{"formula": "Mg2MnO3", "sg": "Immm", "xc": "r2SCAN+U", "∂E_g/∂p [meV/GPa]": 25.3, "calculated derivative of the band gap with respect to ln V [eV]": -4.13, "calculated derivative of the smallest direct gap with respect to ln V [eV]": -4.52, "normalized volume derivative of the magnetic moment, (V/M)(dM/dV)": 0.11, "bulk modulus (K) [GPa]": 164}
{"formula": "intermetallic Ni2PdAl2", "sg": "P4/mbm", "xc": "r2SCAN", "plasma frequency ω_p [eV]": 5.27, "Fermi velocity v_F (rms) [×10⁵ m/s]": 5.88, "ρλ [×10⁻¹⁶ Ω m²]": 11.2, "lowest Drude plasma frequency [eV]": 4.76, "ω_p,max [eV]": 6.15, "resistivity–mean free path product along the best axis [×10⁻¹⁶ Ω m²]": 7.28}
{"formula": "La2Ni3Ru", "sg": "R-3m", "xc": "r2SCAN", "hyperbolic spectral bandwidth Δ(ħω) [eV]": 0.00, "average interband ε₂ between 800 and 2500 nm": 47}
{"formula": "KAg2GeF8", "sg": "P-1", "xc": "r2SCAN", "number of 3p electrons per potassium atom in filled states": 6.0, "K 3p-band center vs. VBM (occupied states) [eV]": -10.86, "number of 4d electrons per silver atom in filled states": 9.6, "Ag 4d-band center vs. VBM (occupied states) [eV]": -1.66, "number of 4s electrons per germanium atom in filled states": 0.5, "Ge 4s-band center vs. VBM (occupied states) [eV]": -8.70}